Calculated properties

InPS4Zn in Imma was studied in r²SCAN, where its crystallographic density Dx equals 3.988 g/cc, its mean nearest-neighbor separation equals 2.403 Å, its unit-cell edge length a equals 7.279 Å, its unit cell dimension b equals 7.440 Å, its c equals 10.44 Å and its average distance from the P site to its 6 nearest neighbors equals 2.505 Å.

Within r²SCAN, HfLi2MgNb2O18W3 in P3 is found to have a crystallographic density Dx of 6.44 g/cc, a decomposition energy (negative if stable) of 42 meV atom⁻¹ and a cohesive energy of 6.37 eV/atom.

indium aluminum nitride (InAl2N3) in Cmc21 was studied in r²SCAN, where its crystallographic density Dx equals 4.92 g/cc, its decomposition energy (negative if stable) equals 7 meV atom⁻¹ and its cohesive energy equals 5.10 eV/atom.

Ba2ClP in R-3m was studied in r²SCAN, where its crystallographic density Dx equals 3.98 g/cc, its decomposition energy (negative if stable) equals -53 meV atom⁻¹ and its cohesive energy equals 4.16 eV/atom. When it is measured, the density is 4.01 g/cm³ (anti-α-NaFeO2 type).

Within r²SCAN, scandium hafnium boride (ScHf2B2) in P4/mbm is found to have a crystallographic density Dx of 9.71 g/cc, a decomposition energy (negative if stable) of 171 meV atom⁻¹, a cohesive energy of 6.30 eV/atom and an electronic DOS g(EF) of 0.58 per eV per atom.

zirconium tin oxide (Zr5Sn3O) in P63/mcm was studied in GGA-PBEsol, where its crystallographic density Dx equals 7.95 g/cc, its decomposition energy (negative if stable) equals -3 meV atom⁻¹ and its electronic DOS g(EF) equals 0.52 per eV per atom.

ZnNi2ZrO5 in P21/c was studied in r2SCAN+U, where its crystallographic density Dx equals 6.15 g/cc and its decomposition energy (negative if stable) equals 65 meV atom⁻¹.

Within r2SCAN+rVV10, ZnSnAsP in I212121 is found to have a crystallographic density Dx of 5.10 g/cc, a decomposition energy (negative if stable) of 5 meV atom⁻¹ and a cohesive energy of 3.19 eV/atom.

a-Hf0.49Sc0.24Ta0.19Mg0.08O1.895 was studied in r2SCAN+rVV10 (remark: a learned potential made the glass), where its dens. equals 7.699 g/cc, its tensile modulus equals 130.022 GPa, its mean cationic coordination number ⟨CN⟩ equals 6.144, its bond length averaged over all bonds equals 2.083 Å and its energy of formation equals -3.551 eV/atom.

the Ba-Sr-Rh-Au compound Ba2Sr6RhAu in Fm-3m was studied in r²SCAN, where its crystallographic density Dx equals 3.92 g/cc.

Within r²SCAN, W0.61Ni0.39 metallic glass (remark: a learned potential made the glass; some cells are partly ordered) is found to have a mass density ρm of 16.0 g/cc.

Within r²SCAN, the Co-Ni-Ir compound CoNi2Ir5 in P-4m2 is found to have a crystallographic density Dx of 18.16 g/cc, a decomposition energy (negative if stable) of 45 meV atom⁻¹, a cohesive energy of 6.17 eV/atom and an electronic DOS g(EF) of 1.07 per eV per atom.